DFT results

Formula; Symmetry; Functional; Electrical resistivity along the a axis at room temperature [uOhm cm]; ρb(300 K) [uOhm cm]; Resistivity parallel to c at room temperature [uOhm cm]
HoPtSi; Pnma; r²SCAN; 49; 22; 37
TiP2 (titanium diphosphide); Pnma, no. 62; r²SCAN; 42; 36; 86